Computed values

| formula | symmetry | system | functional | remark | result |
|---|---|---|---|---|---|
| beta-SiC | - | silver interstitial defect (Ag(i)), optimal growth conditions for forming the defect | r2SCAN with HSE06 band edges | further charges may be stable | energy of defect formation with the Fermi level at the gap centre 9.55 eV |
| YZrTe2 | P-3m1 | - | r2SCAN+rVV10 | - | magnetic moment 0.00 μB per atom |